Formula; Symmetry; Functional; Remark; Result
Ca2RuTaO6; P4/mmm, no. 123; DFT (PBE); -; "cell volume (10 atoms) 125.8 Å³; volume per atom 12.58 Å³"
HfSiO4; I41/amd; SCAN+rVV10; -; "cell volume 253.3 Å³; number of formula units Z 4"
Mg2CoAl3; P63/mmc, no. 194; r2SCAN+rVV10; -; cell volume (Z = 2) 190.3 Å³
TaAl3; I4/mmm, no. 139; r2SCAN meta-GGA; -; "cell volume 250.6 Å³; number of atoms in the cell 16"
Hf4InAl; P-6m2; HSE12; -; "cell volume (6 atoms) 125.3 Å³; volume per atom 20.89 Å³"
TiSi2C3; P3m1, no. 156; r2SCAN meta-GGA; -; "cell volume 134.9 Å³; number of formula units Z 2"
Ta3Mo2Rh; P4/mmm, no. 123; r2SCAN meta-GGA; -; "cell volume 98.90 Å³; number of atoms in the cell 6"
KTlRuO4; P-1, no. 2; r2SCAN+rVV10; -; cell volume (Z = 2) 230.6 Å³
ZrRuSi; P-62m, no. 189; r2SCAN meta-GGA; -; cell volume (9 atoms) 142.8 Å³
Hg2Zn2S3Se; P3m1, no. 156; RPBE; -; "cell volume 205.0 Å³; number of atoms in the cell 8; volume per atom 25.63 Å³"
Nb3W2Mo4; P-3m1, no. 164; DFT (PBEsol); -; "cell volume 144.2 Å³; number of atoms in the cell 9; volume per atom 16.02 Å³"
VMnGaC; P-3m1, no. 164; DFT-LDA; -; cell volume (8 atoms) 86.98 Å³
La6BiSb5; C2/m, no. 12; r2SCAN+rVV10; -; "cell volume 841.9 Å³; number of atoms in the cell 24; volume per atom 35.08 Å³"
HfV2O5; P21/c, no. 14; r2SCAN+U; -; cell volume (Z = 8) 704.6 Å³
CsUBS4; P21/m; r2SCAN meta-GGA; -; cell volume (Z = 2) 345.0 Å³
AgInSe2; R-3m, no. 166; DFT-LDA; -; "cell volume (hexagonal axes) 259.3 Å³; number of atoms in the cell 12"
PdFe3; Cmmm; MACE-MPA-0 (machine-learned potential); -; "cell volume 104.5 Å³; number of atoms in the cell 8; volume per atom 13.07 Å³"
Ti4Pd5; P63/mcm, no. 193; r2SCAN meta-GGA; -; "cell volume 279.7 Å³; number of formula units Z 2"
TaNb2Cr2Mo; Cmmm; MACE-MPA-0 (machine-learned potential); -; cell volume (12 atoms) 186.9 Å³
Ca3MgO4; Cmmm, no. 65; r2SCAN0; -; "cell volume 200.8 Å³; number of formula units Z 2; volume per atom 12.55 Å³"
MnPtNi2; R-3m, no. 166; PET-OMat-S (machine-learned potential); not the ground state; "cell volume (hexagonal axes, Z = 3) 154.3 Å³; volume per atom 12.85 Å³"
Mo2S2SeTe; P1, no. 1; rVV10; doubtful: it relaxed to a cell whose proportions differ from the given one's by over 8%; "cell volume 125.9 Å³; number of formula units Z 1; volume per atom 20.98 Å³"
alpha-MoB2; P6/mmm, no. 191; DFT (PBEsol); -; cell volume (Z = 1) 25.92 Å³
LiTaF3; R-3, no. 148; DFT (PBEsol); -; cell volume (hexagonal axes, 30 atoms) 316.6 Å³